Computed values

Al3BC3 in P63cm, Co on Al's site, site 6c at 0.35 0 0.89 by DD-RSH-CAM → acceptor level (0/-) above Ev 0.42 eV, acceptor level (0/-) below Ec 2.49 eV